LDA predicts that Co6 N1 (P-31m) (remark: another spin order may be lower) has a total magnetization per formula unit of 7.27 μB.

r2SCAN+rVV10 predicts that Cr1 Cu1 Fr1 Te3 (P2_1/m) has a total magnetization per formula unit of 2.63 μB.

r2SCAN+D4 gives scandium(III) bromide (R-3) a total magnetization per formula unit of 0.00 μB.

r2SCAN+rVV10 predicts that Na2Sr2OTe2 (I4/mmm) has a total magnetization per formula unit of 0.00 μB.

r2SCAN+rVV10 predicts that NiBi2 (Pbcm) has a total magnetization per formula unit of 0.00 μB.

r2SCAN gives Ag3 La1 O12 Ti4 (Im-3) a total magnetization per formula unit of 2.0 μB.

r2SCAN gives Sr2IrO4 (Pbam) a total magnetization per formula unit of 0.00 μB.

PBEsol gives Mn1 Ni6 Sn1 (Fm-3m) (remark: another spin order may be lower) a total magnetization per formula unit of 4.72 μB.